Calculated properties

SnMgCa2BaSiO8 in P3, No. 143 was studied in DFT-PBEsol, where its cell volume equals 186.8 Å³ and its number of atoms in the cell equals 14.
WSn2O7 in P1, No. 1 was studied in r²SCAN+rVV10, where its volume of the unit cell (Z = 4) equals 478.0 Å³.
Within MACE-MPA-0 (machine-learned potential), Al2Ga2GeO8 in C2/m, No. 12 is found to have a cell volume (Z = 2) of 276.0 Å³ and a volume per atom of 10.61 Å³.
Within MACE-MPA-0 (machine-learned potential), SiSn in R-3m is found to have a volume of the unit cell (hexagonal axes) of 324.7 Å³ and a number of formula units Z of 6.
FeCl3 (ferric chloride) in Pm-3m, No. 221 was studied in SevenNet-0 (machine-learned potential), where its volume of the unit cell (4 atoms) equals 102.8 Å³.
Within BLYP, VNa3B6O13 in P212121, No. 19 (remark: it relaxed far from the starting structure) is found to have a unit cell volume of 1066 Å³ and a number of atoms in the cell of 92.
Within r²SCAN+rVV10, FeLiS2 in I-42d, No. 122 is found to have a unit cell volume (16 atoms) of 310.6 Å³.
Ba3MgTa2O9 in P63/mmc was studied in hybrid DFT (HSE06), where its unit cell volume (Z = 2) equals 428.1 Å³.
AgLi4H3 in R-3m, No. 166 was studied in vdW-DF3-opt2, where its volume of the unit cell (hexagonal axes) equals 241.7 Å³ and its number of formula units Z equals 3.
Ir2Zn3Al8 in Cmmm was studied in DFT (r2SCAN), where its unit cell volume equals 429.3 Å³, its number of atoms in the cell equals 26 and its volume per atom equals 16.51 Å³.
Within rev-vdW-DF2, ordered CBr0.5I0.5 in C2/c, No. 15 is found to have a volume of the unit cell (48 atoms) of 1176 Å³.
Fe3Ru3ZrHf2Si3 in Imm2, No. 44 was studied in DFT (r2SCAN), where its volume of the unit cell equals 329.0 Å³, its number of atoms in the cell equals 24 and its volume per atom equals 13.71 Å³.
Within DFT-PBE, AlGaP2 in P-4m2, No. 115 is found to have a cell volume of 83.79 Å³ and a number of formula units Z of 1.
CsRbNaYCl6 in F-43m was studied in DFT (r2SCAN), where its cell volume V equals 1218 Å³ and its number of formula units Z equals 4.
Within DFT (r2SCAN), WZr2HfC4 in P63mc, No. 186 is found to have a unit cell volume (Z = 2) of 193.1 Å³.
Cu4BaP2 in R-3m, No. 166 was studied in PET-OMat-S (machine-learned potential), where its volume of the conventional unit cell (hexagonal axes) equals 353.1 Å³ and its number of atoms in the cell equals 21.